Computed values

r²SCAN run on Li3InP2O8 (space group C2/m, monoclinic) finished: mean atoms-in-molecules (AIM) charge on Li = 0.91 e, mean atoms-in-molecules (AIM) charge on In = 2.09 e, mean atoms-in-molecules (AIM) charge on P = 3.86 e, mean atoms-in-molecules (AIM) charge on O = -1.57 e
HSE run on Al2B4As3PSb2 (space group Cm, monoclinic), -3% uniaxial deformation along [010] finished: unit-cell parameter a = 19.47 angstrom, unit-cell edge length b = 3.558 angstrom, c-axis length = 6.390 angstrom, theoretical density = 4.748 g/cc, mean NN distance = 2.150 angstrom, shortest Sb–neighbor distance in the first coordination shell = 2.218 angstrom
r²SCAN run on TbBS3 (space group Pna21, orthorhombic) finished: density of states effective mass for electrons = 7.6 m₀, 300 K effective density of conduction-band states N_C = 5.2e+20 cm⁻³, energy separation to the next conduction band = 0.00 eV, hole effective mass = 2.3 m₀, hole density-of-states effective mass = 6.9 m₀, effective DOS N_v (T = 300 K) = 4.5e+20 cm⁻³
HSE06 with spin–orbit coupling run on ZnS0.625Se0.375/ZnS0.875Te0.125 on ZnS0.875Te0.125(110) finished: electron barrier from ZnS0.625Se0.375 into ZnS0.875Te0.125 = -0.027 eV, hole barrier from ZnS0.625Se0.375 into ZnS0.875Te0.125 = -0.221 eV, computed bandgap of ZnS0.625Se0.375 = 2.869 eV, computed bandgap of ZnS0.875Te0.125 = 2.621 eV
r2SCAN+rVV10 run on PtFr2S2 (space group Immm, orthorhombic) finished: distance to the convex hull = 0.0 meV/atom, theoretical density = 7.90 g/cc, ΔE_f with SOC = -1.045 eV per atom
r2SCAN shifted to the HSE06 gap run on TaGaPtO6 (space group P42nm, tetragonal) finished: n_o(589 nm) = 2.36, refractive index at 589 nm for light polarized along c = 2.52
r²SCAN run on Ga3Ru2CoSc3 (space group P-62m, hexagonal) finished: interband ε_2 at 0.5 eV = 99, interband ε_2 at 0.75 eV = 67, interband ε_2 at 1 eV = 44, interband ε_2 at 1.25 eV = 27, interband ε_2 at 1.5 eV = 25, interband ε_2 at 2 eV = 17
GGA-PBEsol run on CuCo3Ca2 (space group R-3m, rhombohedral), keeping the Ca2Co3Au lattice finished: frequency of the lowest Γ-point optical mode (negative values denote imaginary frequencies) = 109.1 cm-1
r2SCAN+rVV10 run on C8H5NiS5 (space group P21) finished: computed smallest direct band-gap energy E_g,dir = 0.60 eV
r²SCAN run on Ga2At3 (space group I41/amd, tetragonal), +1.5% isotropic strain within the (110) plane finished: E(ε) − E(0) = 1.344 meV/atom, mean biaxial stress (tension positive) = 0.364 GPa
LDA run on B3P2Bi (space group P3m1, trigonal) finished: DOS near E_F (about ±0.4 eV) = 0.090 states/eV per atom
r²SCAN run on Th5Ge4As (space group Immm, orthorhombic) finished: bulk modulus K = 94 GPa